PET-MAD-S 1.6 (machine-learned potential) run on BiO6RaSb (space group C2, #5) finished: unit cell volume = 307.1 Å³, number of formula units Z = 2
PBEsol+D3(BJ) run on antifluorite K2Se (space group Fm-3m, #225) finished: unit cell volume = 412.7 Å³, number of formula units Z = 4
r2SCAN run on double half-Heusler FeNiSb2Ti2 (space group I-42d, #122) finished: unit cell volume (24 atoms) = 406.6 Å³, volume per atom = 16.94 Å³
SevenNet-l3i5 (machine-learned potential) run on CuAuSn8 (space group C222) finished: unit cell volume (20 atoms) = 509.6 Å³
PET-OMat-S (machine-learned potential) run on AuZn4Al5 (space group Cm) finished: unit cell volume = 352.2 Å³, number of formula units Z = 2
r2SCAN run on CuAl2-type FeGe2 finished: unit cell volume (Z = 4) = 171.8 Å³
PET-OMAD-S (machine-learned potential) run on CSn (space group P4_2/mnm, #136) finished: unit cell volume (Z = 4) = 133.9 Å³
LDA run on AlMn (space group Pm-3m) finished: unit cell volume (2 atoms) = 23.90 Å³
r2SCAN run on tetragonal BaC2 (space group I4/mmm) finished: unit cell volume = 138.6 Å³, number of atoms in the cell = 6
PBE0 run on Rb2TiF4Cl2 (space group C2/m) finished: unit cell volume (Z = 2) = 401.5 Å³
HSE06 run on BiInTe2 (space group C2/m, #12) finished: unit cell volume (Z = 4) = 605.7 Å³
r2SCAN run on Pb5Si3 (space group Pm, #6) finished: unit cell volume (8 atoms) = 260.6 Å³, volume per atom = 32.57 Å³